## CsCl-type tin telluride
r²SCAN+rVV10 results
plasma energy: 6.80 eV
Fermi velocity v$_{F}$ (rms): 8.42 ×10⁵ m/s
λ × ρ$_{0}$: 9.85 ×10⁻¹⁶ Ω m²